At the PBEsol level, silver tin telluride (AgSn2Te3) (space group Immm) (uniaxial strain ∥ [010]: +1%) shows a near-Fermi-level density of states (DOS, window half-width ≈ 0.2 eV) of 0.380 states/eV per atom, an elastic strain energy of 0.947 meV per atom and a uniaxial stress (tension positive) of 1.024 GPa.
According to r2SCAN, the Sb–As complex (Sb_Si–As_Si) in zincblende Si0.5Ge0.5 (chemically ordered alloy) has an association energy ((As_Si-Sb_Si)⁺² formed from As_Si⁺¹ + Sb_Si⁺¹, positive = bound) of -0.28 eV.
At the r²SCAN+rVV10 level, BiEuSr2Na3P2 (space group Amm2) shows a number of electrons in occupied 5d states per Eu atom of 1.4, a number of electrons in occupied 4f states per Eu atom of 7.0, a band center ε_4f − E_VBM of occupied Eu states of -0.17 eV, a number of electrons in occupied 6s states per Bi atom of 1.7, a band center ε_6s − E_VBM of occupied Bi states of -10.92 eV and a number of electrons in occupied 6p states per Bi atom of 4.6.
According to r2SCAN, zinc rhenium oxide (Zn2Re2O9) (space group C2/m) has a formation energy from the elements of -1.65 eV per atom.
According to PBEsol, ordered Cd0.5Hg0.5S (space group P3m1) (superlattice period 4 + 4) has a mean atomic volume of 25.0 Å^3/atom.
At the r²SCAN+rVV10 level, 4H(a)-tantalum(IV) selenide shows an electronic density of states N(E_F) with SO coupling of 0.61 per eV per atom.
According to PBEsol, Sn2CGe (space group P3m1) has a lowest optical phonon frequency at Γ (imaginary shown as negative) of 27.65 cm-1.
According to r2SCAN, delafossite silver indium oxide (at T = 300 K) has a median mean free path (MFP) of heat-conducting phonons of 66 nm, a v_median of heat-carrying phonons of 2.9 km s⁻¹ and a thermal-conductivity-weighted median phonon lifetime of 22 ps.